Simulation summary

RuAl8 (I4/mmm) was studied in PET-OMat-S (machine-learned potential), where its formation energy from the elements equals -0.16 eV/atom.
Within r2SCAN+rVV10 with HSE06 band edges, rhombohedral MoS2(0001) grown on monoclinic BaBiO3(20-1) is found to have a valence band offset of MoS2 with respect to BaBiO3 of -0.629 eV and a conduction band offset of MoS2 with respect to BaBiO3 of 0.194 eV.